Simulation summary

Ga₃P₂As (I4̄m2) / PBEsol / lowest optical phonon at the zone centre (negative if imaginary) 79.17 cm⁻¹ / mean linear thermal expansion coefficient at 300 K 5.430 10⁻⁶/K / mean Grüneisen parameter at 300 K 0.728 / heat capacity at constant pressure at 300 K 134.46 J/(mol K) / entropy at 298.15 K 171.12 J/(mol K)
YAgSb₂ (P4/nmm) / PBEsol / lowest optical phonon at the zone centre (negative if imaginary) 59.33 cm⁻¹ / mean linear thermal expansion coefficient at 300 K 14.49 10⁻⁶/K / mean Grüneisen parameter at 300 K 1.850 / heat capacity at constant pressure at 300 K 100.24 J/(mol K) / entropy at 298.15 K 170.32 J/(mol K)
Hf₂TiC₃ (Immm) / PET-OMAD-S (machine-learned potential) / lowest optical phonon at the zone centre (negative if imaginary) 148.8 cm⁻¹ / mean linear thermal expansion coefficient at 300 K 6.433 10⁻⁶/K / mean Grüneisen parameter at 300 K 1.648 / heat capacity at constant pressure at 300 K 113.40 J/(mol K) / entropy at 298.15 K 112.32 J/(mol K)
Nb2CAs MAX phase (P63/mmc) / PBEsol / lowest optical phonon at the zone centre (negative if imaginary) 114.9 cm⁻¹ / mean linear thermal expansion coefficient at 300 K 5.800 10⁻⁶/K / mean Grüneisen parameter at 300 K 1.566 / heat capacity at constant pressure at 300 K 84.20 J/(mol K) / entropy at 298.15 K 90.52 J/(mol K); vs expt.: linear thermal expansion coefficient = 7.3 10⁻⁶/K (211 MAX phase, polycrystal, dilatometry)